Computed values

According to MACE-MPA-0 (machine-learned potential), Na4TeO5 (#79) has a cell volume of 276.9 Å³, a number of atoms in the cell of 20 and a volume per atom of 13.84 Å³.